- Zr2Nb2Zn (I4/mmm): r²SCAN 300 K resistivity of 8-nm-wide square nanowires calculated with the r²SCAN functional 43.5 μΩ cm